First-principles data

Ca3Ni4Ge4 in No. 217 / DFT (r2SCAN) / minimum nickel–germanium bond distance d_min 2.28 Å / minimum calcium–germanium bond distance d_min 2.99 Å
CeS2Cl2 in No. 12 / r2SCAN+rVV10 / distance between nearest sulfur atoms 2.04 Å / minimum cerium–chlorine bond distance d_min 2.72 Å
Cu2AsO4 in No. 2 / r2SCAN+U / minimum arsenic–oxygen bond distance d_min 1.65 Å / minimum copper–oxygen bond distance d_min 1.86 Å
Ca2NiIr3Ga4 in P-4m2 / DFT (r2SCAN) / minimum iridium–gallium bond distance d_min 2.44 Å / minimum nickel–gallium bond distance d_min 2.44 Å / minimum calcium–iridium bond distance d_min 3.16 Å
Cs4AgCd3F12 in No. 139 / DFT (r2SCAN) / minimum silver–fluorine bond distance d_min 2.10 Å / minimum cadmium–fluorine bond distance d_min 2.20 Å / minimum cesium–fluorine bond distance d_min 3.15 Å
Ba2In2Si3O10S in No. 29 / DFT (r2SCAN) / minimum silicon–oxygen bond distance d_min 1.60 Å / minimum indium–oxygen bond distance d_min 2.08 Å / minimum indium–sulfur bond distance d_min 2.45 Å / minimum barium–oxygen bond distance d_min 2.66 Å
Zr4N in Pm-3m / DFT (r2SCAN) / minimum zirconium–nitrogen bond distance d_min 2.28 Å / distance between nearest zirconium atoms 3.23 Å
CuTi8N4 in No. 12 / DFT (r2SCAN) / minimum titanium–nitrogen bond distance d_min 2.04 Å / minimum copper–titanium bond distance d_min 2.84 Å
Ca6RhSb2 in No. 189 / r2SCAN+rVV10 / minimum calcium–rhodium bond distance d_min 2.99 Å / minimum calcium–antimony bond distance d_min 3.18 Å
Ba2Pd3AuSb4 in No. 115 / r2SCAN+rVV10 / minimum palladium–antimony bond distance d_min 2.69 Å / minimum gold–antimony bond distance d_min 2.77 Å / minimum barium–palladium bond distance d_min 3.56 Å
Pu2SnCl8 in No. 12 / r2SCAN+rVV10 / minimum plutonium–chlorine bond distance d_min 2.74 Å / minimum tin–chlorine bond distance d_min 2.80 Å
Rb3ScSb2Te6 in No. 12 / r2SCAN+rVV10 / minimum scandium–tellurium bond distance d_min 2.97 Å / minimum antimony–tellurium bond distance d_min 3.08 Å / minimum rubidium–tellurium bond distance d_min 3.60 Å
CsLuCuTe3 in No. 11 / r2SCAN+rVV10 / minimum copper–tellurium bond distance d_min 2.60 Å / minimum lutetium–tellurium bond distance d_min 2.98 Å / minimum cesium–tellurium bond distance d_min 3.78 Å
C16H15N3O3S in No. 2 / r2SCAN+rVV10 / minimum hydrogen–nitrogen bond distance d_min 1.03 Å / minimum carbon–hydrogen bond distance d_min 1.08 Å / minimum carbon–nitrogen bond distance d_min 1.29 Å / minimum carbon–oxygen bond distance d_min 1.35 Å / distance between nearest carbon atoms 1.38 Å / minimum oxygen–sulfur bond distance d_min 1.44 Å
BaTaS3 in No. 221 / DFT (r2SCAN) / minimum tantalum–sulfur bond distance d_min 2.43 Å / minimum barium–sulfur bond distance d_min 3.44 Å
LiTaO3 in No. 62 / DFT (r2SCAN) / minimum tantalum–oxygen bond distance d_min 1.98 Å / minimum lithium–oxygen bond distance d_min 2.00 Å
Zr3NiIrAuAl3 in No. 174 / DFT (r2SCAN) / minimum nickel–aluminum bond distance d_min 2.48 Å / minimum gold–aluminum bond distance d_min 2.74 Å / minimum zirconium–iridium bond distance d_min 2.74 Å
Nb3W2Mo2 in No. 2 / DFT (r2SCAN) / distance between nearest tungsten atoms 2.70 Å / minimum tungsten–molybdenum bond distance d_min 2.73 Å / minimum niobium–molybdenum bond distance d_min 2.74 Å
La2RhTl8 in No. 123 / DFT (r2SCAN) / minimum rhodium–thallium bond distance d_min 2.85 Å / distance between nearest thallium atoms 3.03 Å / minimum lanthanum–thallium bond distance d_min 3.36 Å
TlCrP2Se7 in No. 5 / r2SCAN+rVV10 / minimum phosphorus–selenium bond distance d_min 2.18 Å / minimum chromium–selenium bond distance d_min 2.53 Å / minimum thallium–selenium bond distance d_min 3.45 Å
ScPdCuZn in No. 216 / DFT (r2SCAN) / minimum palladium–zinc bond distance d_min 2.70 Å / minimum scandium–copper bond distance d_min 2.70 Å / minimum scandium–palladium bond distance d_min 2.70 Å
Zr6Pt7Ga16 in No. 225 / DFT (r2SCAN) / minimum platinum–gallium bond distance d_min 2.55 Å / minimum zirconium–gallium bond distance d_min 2.77 Å
TiVMoPt in No. 216 / DFT (r2SCAN) / minimum titanium–molybdenum bond distance d_min 2.68 Å / minimum vanadium–molybdenum bond distance d_min 2.68 Å / minimum vanadium–platinum bond distance d_min 2.68 Å
C4H2Ag2O4 in No. 14 / r2SCAN+rVV10 / minimum hydrogen–carbon bond distance d_min 1.09 Å / minimum carbon–oxygen bond distance d_min 1.26 Å / minimum silver–oxygen bond distance d_min 2.19 Å / minimum silver–carbon bond distance d_min 2.32 Å